Simulation summary

Sr2MnFeO6 (P-6m2) by r2SCAN+U -> unit-cell volume (Z = 2) 238.6 Å³, volume per atom 11.93 Å³
Li2Y3CuGe3 (R3m) by r2SCAN -> unit-cell volume (hexagonal axes) 539.2 Å³, number of formula units Z 3
HfTiO4 (P4/mmm) by r2SCAN+D3(BJ)-ATM -> unit-cell volume (6 atoms) 59.82 Å³, volume per atom 9.970 Å³
WNbRh3Al7 (P312) by PET-OMAD-S (machine-learned potential) -> unit-cell volume (12 atoms) 177.5 Å³
Li8HgCd3Cl16 (P2/m) by r2SCAN+rVV10 -> unit-cell volume 584.6 Å³, number of atoms in the cell 28, volume per atom 20.88 Å³
Rb2NaIrBr6 (P-3m1) by r2SCAN -> unit-cell volume (Z = 1) 334.8 Å³
Be5CN2 (R-3m) by r2SCAN -> unit-cell volume (hexagonal axes, Z = 3) 180.2 Å³, volume per atom 7.510 Å³
In2Ga2AlAs5 (R3m) by r2SCAN -> unit-cell volume (hexagonal axes) 750.9 Å³, number of formula units Z 3, volume per atom 25.03 Å³
ThCl2 (P63/mmc) by r2SCAN+rVV10 -> unit-cell volume 163.9 Å³, number of atoms in the cell 6
Na2TmWO4(PO4) (Ibca) by r2SCAN -> unit-cell volume (104 atoms) 1459 Å³, volume per atom 14.03 Å³
Zr(TeO3)2 (P41212) by r2SCAN -> unit-cell volume (36 atoms) 582.1 Å³
half-Heusler MgCuSb by PBEsol -> unit-cell volume 234.5 Å³, number of atoms in the cell 12